Simulation summary

Formula & Symmetry & Case & Functional & Maximum first-shell C–neighbour separation r_max [Å] & Strain perpendicular to the (001) plane [%] \\
\hline
C6H2Cl2O4 & P21/c & -2% biaxial strain in the (001) plane & HSE06+D3 & 1.502 & 2.672 \\